Calculated properties

Compound  Symmetry  System  Method  Result
ZnBa2Si2O7  C2/c  substitutional rubidium on the barium site, with 12.5% rubidium  DFT-r2SCAN  lattice parameter a 8.466 Å; unit-cell parameter b 10.78 Å; unit cell dimension c 8.464 Å; average of the 8 shortest interatomic distances from the doping site 2.946 Å; relative change in volume per atom 0.951 %
PbCuAsO4  P-1  -  DFT-r2SCAN  lattice parameter a 4.866 Å; unit-cell parameter b 5.845 Å; unit cell dimension c 7.989 Å; ρ_calc 6.340 g/cc; mean nearest-neighbor separation 1.811 Å; d_min(As–first shell) 1.682 Å